Simulation summary

| crystal | space group | functional | result |
|---|---|---|---|
| NbCd4 | I4/mmm | r²SCAN | root mean square Fermi velocity 7.23 10⁵ m/s; ħω_p,a 5.35 eV; plasma energy along the b direction 5.35 eV; plasma energy along the c direction 4.94 eV |
| RbPd2P2 | P4/mmm | r²SCAN | root mean square Fermi velocity 4.20 10⁵ m/s; ħω_p,a 4.75 eV; plasma energy along the b direction 4.75 eV; plasma energy along the c direction 1.16 eV; intermediate-to-minimum plasma frequency ratio 4.1 |
| Ni3InGa2 | P6/mmm | r²SCAN | root mean square Fermi velocity 6.11 10⁵ m/s; ħω_p,a 3.24 eV; plasma energy along the b direction 3.24 eV; plasma energy along the c direction 8.21 eV |
| YScTe2 | Pmma | r²SCAN | root mean square Fermi velocity 3.71 10⁵ m/s; ħω_p,a 3.53 eV; plasma energy along the b direction 2.52 eV; plasma energy along the c direction 2.70 eV |
| Al2Si | Fm-3m | r²SCAN | root mean square Fermi velocity 12.35 10⁵ m/s; ħω_p,a 8.77 eV; plasma energy along the b direction 8.77 eV; plasma energy along the c direction 8.77 eV |
| Ga5Sb2 | R-3m | r²SCAN | root mean square Fermi velocity 10.17 10⁵ m/s; ħω_p,a 7.16 eV; plasma energy along the b direction 7.16 eV; plasma energy along the c direction 6.89 eV |
| A15 V3Co | - | r²SCAN | root mean square Fermi velocity 3.52 10⁵ m/s; ħω_p,a 3.56 eV; plasma energy along the b direction 3.56 eV; plasma energy along the c direction 3.56 eV |